{"formula": "tetragonal MgF2(110)/cubic LiBr(110) interface", "xc": "r2SCAN+rVV10", "interface separation energy [J m⁻²]": 0.483, "shortest film–substrate distance [Å]": 1.82, "dipole-induced potential shift at the interface [eV]": 0.382}
{"formula": "EuCr2B6", "sg": "Immm", "xc": "r2SCAN", "g(EF) [per eV per atom]": 0.38}
{"formula": "Ru3Al2Si3", "sg": "P-1", "case": "point defect Ti_Al, lattice site 2i, frac. coords [0.42, 0.67, 0.06]", "xc": "HSE06", "remark": "further charges may be stable", "(+1/0) thermodynamic transition level above the valence band edge [eV]": 0.09, "(+1/0) thermodynamic transition level below the conduction band edge [eV]": 0.52}
{"formula": "Sr2NiRuO6", "sg": "Fm-3m", "xc": "r2SCAN+U", "average volume per atom [Å3/atom]": 12.0}